DFT results

r2SCAN run on andalusite (Al2SiO5) finished: vibrational frequency with the highest IR intensity = 578 cm-1, highest infrared intensity among the vibrational modes = 957 km/mol, summed IR intensity ΣI_IR = 6184 km/mol, maximum polar LO phonon wavenumber = 1088 cm-1
r2SCAN run on B-type diterbium trioxide finished: vibrational frequency with the highest IR intensity = 284 cm-1, highest infrared intensity among the vibrational modes = 864 km/mol, summed IR intensity ΣI_IR = 4068 km/mol, maximum polar LO phonon wavenumber = 626 cm-1
r2SCAN run on Y2GeO5 (yttrium oxyorthogermanate) (#62) finished: vibrational frequency with the highest IR intensity = 330 cm-1, highest infrared intensity among the vibrational modes = 1558 km/mol, summed IR intensity ΣI_IR = 6242 km/mol, maximum polar LO phonon wavenumber = 839 cm-1
r2SCAN+rVV10 and r2SCAN run on ZnDyCsSe3 (#63) finished: vibrational frequency with the highest IR intensity = 128 cm-1, highest infrared intensity among the vibrational modes = 336 km/mol, summed IR intensity ΣI_IR = 983 km/mol, maximum polar LO phonon wavenumber = 245 cm-1
r2SCAN+U and HSE06 run on clinopyroxene CoCaSi2O6 finished: vibrational frequency with the highest IR intensity = 864 cm-1, highest infrared intensity among the vibrational modes = 1078 km/mol, summed IR intensity ΣI_IR = 7110 km/mol, maximum polar LO phonon wavenumber = 1130 cm-1
r2SCAN+U and HSE06 run on SrMnO3 (C2221) finished: vibrational frequency with the highest IR intensity = 357 cm-1, highest infrared intensity among the vibrational modes = 1233 km/mol, summed IR intensity ΣI_IR = 5819 km/mol, maximum polar LO phonon wavenumber = 819 cm-1
r2SCAN run on ZnCu2Sr2O2S2 (#139) finished: vibrational frequency with the highest IR intensity = 301 cm-1, highest infrared intensity among the vibrational modes = 1357 km/mol, summed IR intensity ΣI_IR = 4086 km/mol, maximum polar LO phonon wavenumber = 566 cm-1
r2SCAN+U+rVV10 and HSE06 run on WVSe2S2 (#187) finished: vibrational frequency with the highest IR intensity = 338 cm-1, highest infrared intensity among the vibrational modes = 8.47 km/mol, summed IR intensity ΣI_IR = 16.4 km/mol, maximum polar LO phonon wavenumber = 428 cm-1
r2SCAN run on fergusonite lutetium orthoniobate finished: vibrational frequency with the highest IR intensity = 584 cm-1, highest infrared intensity among the vibrational modes = 1517 km/mol, summed IR intensity ΣI_IR = 6394 km/mol, maximum polar LO phonon wavenumber = 842 cm-1
r2SCAN+U and HSE06 run on NiAsO3 (#1) finished: vibrational frequency with the highest IR intensity = 693 cm-1, highest infrared intensity among the vibrational modes = 585 km/mol, summed IR intensity ΣI_IR = 3044 km/mol, maximum polar LO phonon wavenumber = 918 cm-1